Calculated properties

BaTbAgTe3 [Cmcm] by r2SCAN+rVV10 and r2SCAN → electron Fröhlich coupling constant 1.38, binding energy of the electron polaron 24 meV, electron polaron mass 0.73 m_e, hole Fröhlich parameter αh 1.10, binding energy of the hole polaron 19 meV, polaron mass for holes 0.42 m_e
K₂HgCl₄·H₂O(001) surface [Pbam], 2 H termination above 2 Cl, from the bulk band edges by r²SCAN → surface electron affinity (EA) 3.81 eV
KMoO₂(PO₄) [Fddd] by r²SCAN → incompressibility 43 GPa
KHg2NpBr8 [P-1] by r2SCAN+rVV10 → hull distance 79 meV/atom, crystal binding energy relative to isolated atoms 2.78 eV/atom, crystallographic density Dx 5.32 g/cc, formation energy per atom including spin-orbit coupling -1.163 eV/atom
alpha-CdSO4 [Pmn21], at 300 K by r²SCAN → v_median of heat-carrying phonons 2.2 km s⁻¹
Ta₄O [C2/m] by GGA-PBEsol → mean atomic volume 15.2 Å³/atom
MnCr₂SbO₈ [Cmmm] by r2SCAN+U → single-crystal elastic constant C11 521 GPa, single-crystal elastic constant C12 18.7 GPa, single-crystal elastic constant C13 152 GPa, single-crystal elastic constant C22 455 GPa, single-crystal elastic constant C23 144 GPa, single-crystal elastic constant C33 485 GPa
Ca₃BiP [C2/m] by r2SCAN+rVV10 → average volume of calcium atoms by Bader partitioning 15.5 Å³, average volume of bismuth atoms by Bader partitioning 56.9 Å³, average volume of phosphorus atoms by Bader partitioning 40.0 Å³
Ta₄Pd₅Au [Cmmm] by GGA-PBEsol → lowest ω_opt(Γ) (< 0 if imaginary) 78.02 cm⁻¹
BaAl₂Zn₂ [I4/mmm] by HSE → enthalpy of formation -0.25 eV/atom
dolomite-type BaTi(BO₃)₂, Nb at the Ti position by r2SCAN with HSE06 band edges (remark: further charges may be stable; The perfect crystal gains by a distortion that a defect or a carrier set off in another calculation, so it is probably unstable at 0 K, and these numbers are for the undistorted form) → E_ZPL (hole capture, initial charge 0) 3.26 eV, relaxation energy E_rel (hole capture, initial charge 0) 0.86 eV, avg. phonon energy (h⁺ capture at q = 0) 112 meV, PL peak position for radiative hole capture by the 0 charge state 2.41 eV, emission FWHM at room temperature for hole capture in charge state 0 0.74 eV
Al₂SiO [I-42d] by HSE06 + SOC → undoped conductivity σ divided by scattering time τ at room temperature 9.8 ×10¹⁸ per Ω m s, undoped conductivity σ divided by scattering time τ at 600 K 13 ×10¹⁸ per Ω m s, undoped conductivity σ divided by scattering time τ at 900 K 17 ×10¹⁸ per Ω m s